DFT results

| Compound | Symmetry | System | Method | Remark | Result |
|---|---|---|---|---|---|
| 3R-WS2 | R3m | Cl on S's site, site 3a at 0 0 0.42, in the growth that favours it most | r2SCAN+rVV10 with HSE06 band edges | - | formation energy at the VBM for charge state +1 0.46 eV; formation energy at the VBM for charge state 0 1.58 eV; formation energy at the VBM for charge state -1 3.03 eV |
| tetragonal Cu2CdSiSe4 | I-42m, #121 | - | r²SCAN | without LO-TO splitting | highest-frequency Γ mode without LO–TO splitting 406 cm^-1 |